First-principles data

Compound, Space group, Theory, Result
Y4GaSb, R-3m, LDA, unit cell volume (hexagonal axes) 495.9 Å³; number of formula units Z 3
diamond (carbon), -, PBE+D4, unit cell volume (8 atoms) 45.22 Å³
tetragonal hafnium oxysulfide, P4/nmm, r2SCAN, unit cell volume (Z = 2) 80.94 Å³
BaNiSe3, P63/mmc, PBEsol, unit cell volume (10 atoms) 229.4 Å³
rhombohedral BePb3Te3S, R3m, PBEsol, unit cell volume (hexagonal axes) 792.8 Å³; number of atoms in the cell 24; volume per atom 33.03 Å³
orthorhombic Zn2CdHgAs8, C222, r2SCAN, unit cell volume (24 atoms) 564.9 Å³
Fe5InAl4, P4/mmm, SevenNet-l3i5 (machine-learned potential), unit cell volume (10 atoms) 126.7 Å³
orthorhombic MgCdAs4, F222, LDA, unit cell volume (24 atoms) 559.1 Å³
tetragonal ZrTi3Pt4Pd8, I4/mmm, r2SCAN, unit cell volume 485.1 Å³; number of atoms in the cell 32; volume per atom 15.16 Å³
trigonal WMoBSi, P3m1, PBEsol, unit cell volume 51.19 Å³; number of atoms in the cell 4
orthorhombic CaSbO2Cl, Cmcm, r2SCAN+rVV10, unit cell volume (20 atoms) 337.2 Å³
tetragonal LiCuIn2Te4, I-4, r2SCAN+rVV10, unit cell volume 497.1 Å³; number of atoms in the cell 16
cubic NaSrHfBiO6, F-43m, PBEsol, unit cell volume (Z = 4) 555.2 Å³
orthorhombic UPt2Si, Pnma, r2SCAN, unit cell volume (Z = 4) 288.5 Å³
triclinic C6H15AgF6N3P, P-1, r2SCAN+rVV10, unit cell volume 543.4 Å³; number of formula units Z 2
TbDyI6, C2, r2SCAN+rVV10, unit cell volume 680.3 Å³; number of atoms in the cell 16
cubic magnesium indium selenide, Fd-3m, r2SCAN, unit cell volume (56 atoms) 1457 Å³; volume per atom 26.02 Å³
orthorhombic rhodium aluminide, Cmme, r2SCAN+SOC, unit cell volume (16 atoms) 220.5 Å³; volume per atom 13.78 Å³
Ba2IrAu3Sn4, P-4m2, r2SCAN, unit cell volume (Z = 1) 255.7 Å³
orthorhombic LaAl4, Imma, r2SCAN, unit cell volume 417.4 Å³; number of formula units Z 4; volume per atom 20.87 Å³
rhombohedral Na3Cu3P2, R-3m, r2SCAN, unit cell volume (hexagonal axes) 438.7 Å³; number of atoms in the cell 24
tetragonal Pd5Ag2Te, I4mm, MS-B86bl, unit cell volume 261.5 Å³; number of atoms in the cell 16
orthorhombic Y2CuAgSn, Amm2, r2SCAN, unit cell volume 224.9 Å³; number of formula units Z 2; volume per atom 22.49 Å³
Mn3Ge, Pm-3m, PET-OMat-S (machine-learned potential), unit cell volume 48.88 Å³; number of atoms in the cell 4; volume per atom 12.22 Å³